compound  space group  system  theory  result
tetragonal ordered Hg0.5Cd0.25Zn0.25S  I-42m, tetragonal  hole carriers  HSE06 with spin–orbit coupling  thermopower S with 1e+18 carriers/cm³ at 900 K 719 μV K⁻¹; thermopower S with 1e+19 carriers/cm³ at 900 K 522 μV K⁻¹; thermopower S with 1e+20 carriers/cm³ at 900 K 327 μV K⁻¹; thermopower S with 1e+21 carriers/cm³ at 900 K 152 μV K⁻¹
monoclinic ordered Ga0.25Al0.75N  Pm, monoclinic  N self-interstitial, growth conditions giving the lowest defect formation energy  r2SCAN with HSE06 band edges  defect formation energy at mid-gap 5.73 eV